First-principles data

formula & space group & functional & result \\
\hline
CoSe2 & C2/m & rev-vdW-DF2 & unit cell volume 314.9 Å³; number of atoms in the cell 18 \\
Zr2TaNb5Se12 & P1 & r2SCAN meta-GGA & unit cell volume (20 atoms) 487.2 Å³ \\
NbMo3Se8 & Pmm2 & PBE+D3(BJ) & unit cell volume 239.5 Å³; number of atoms in the cell 12 \\
cubic CsGeBr3 & Pm-3m & DFT-LDA & unit cell volume 155.1 Å³; number of atoms in the cell 5 \\
Li2NCl2 & I4/mmm & r2SCAN meta-GGA & unit cell volume 344.8 Å³; number of formula units Z 4 \\
CaF2-type CoSi2 & - & r2SCAN meta-GGA & unit cell volume 150.1 Å³; number of atoms in the cell 12; volume per atom 12.51 Å³ \\
Mn3HF5 & Pmn21 & r2SCAN+U & unit cell volume 227.9 Å³; number of atoms in the cell 18 \\
BeZn2STe2 & P63mc & r2SCAN meta-GGA & unit cell volume 282.5 Å³; number of atoms in the cell 12 \\
Cu2BeSiTe4 & I-4 & r2SCAN meta-GGA & unit cell volume (Z = 2) 400.6 Å³ \\
CdSnSeTe & P-6m2 & rev-vdW-DF2 & unit cell volume (8 atoms) 289.6 Å³ \\
AgAuCu4I4Br4 & Imm2 & DFT (PBEsol) & unit cell volume (Z = 2) 801.5 Å³; volume per atom 28.62 Å³ \\
Ca4Pd4ZnHg & C2/m & r2SCAN meta-GGA & unit cell volume (20 atoms) 437.4 Å³; volume per atom 21.87 Å³ \\
ScZr3Ga2 & P-4m2 & r2SCAN meta-GGA & unit cell volume 123.6 Å³; number of formula units Z 1 \\
YHfNi & P4/nmm & DFT (PBEsol) & unit cell volume 125.4 Å³; number of atoms in the cell 6; volume per atom 20.90 Å³ \\
GeSi3C3Sn & P3m1 & PET-OMAD-S (machine-learned potential) & unit cell volume 111.3 Å³; number of formula units Z 1 \\
BiCoF6 & P2/c & r2SCAN+U & unit cell volume 204.8 Å³; number of atoms in the cell 16 \\
Hg3CdSe4 & Pmn21 & r2SCAN+rVV10 & unit cell volume 461.9 Å³; number of formula units Z 2; volume per atom 28.87 Å³ \\
beta-AgI & - & DFT-LDA & unit cell volume 129.1 Å³; number of atoms in the cell 4 \\
Li4Pt9H27 & P-3m1 & r2SCAN meta-GGA & unit cell volume (Z = 1) 365.6 Å³; volume per atom 9.140 Å³ \\
PbGe5C2 & Pmm2 & HSE06 hybrid DFT & unit cell volume (Z = 1) 148.8 Å³ \\
SnGe3 & C2/m & DFT (PBE) & unit cell volume (16 atoms) 434.7 Å³ \\
TiRhGe & F-43m & r2SCAN meta-GGA & unit cell volume (Z = 4) 204.1 Å³ \\
LuScPCl & R3m & DFT (PBEsol) & unit cell volume (hexagonal axes) 236.2 Å³; number of formula units Z 3 \\
Pt2Cu3Ag3 & Fmmm & MS0 & unit cell volume (32 atoms) 454.7 Å³ \\
Ni3PdIn8 & Pm-3m & MACE-MPA-0 (machine-learned potential) & unit cell volume (Z = 1) 250.8 Å³; volume per atom 20.90 Å³ \\
MnPtNi6 & P4/mmm & PET-OMat-S (machine-learned potential) & unit cell volume 93.80 Å³; number of formula units Z 1 \\
TlSe-type TlInTe2 & - & B3LYP & unit cell volume (16 atoms) 607.7 Å³ \\
ScAuAg2 & I4/mmm & DFT (PBEsol) & unit cell volume (Z = 2) 139.1 Å³ \\
Na2YO2F & P-3m1 & r2SCAN meta-GGA & unit cell volume 80.10 Å³; number of formula units Z 1 \\
Li3MgPd2Ge2 & P-4m2 & r2SCAN meta-GGA & unit cell volume (8 atoms) 114.8 Å³ \\
BiSbSe4 & Cmmm & DFT (PBEsol) & unit cell volume 357.1 Å³; number of formula units Z 2 \\
Sc3Zr5N8 & R-3m & r2SCAN meta-GGA & unit cell volume (hexagonal axes) 565.9 Å³; number of formula units Z 3; volume per atom 11.79 Å³ \\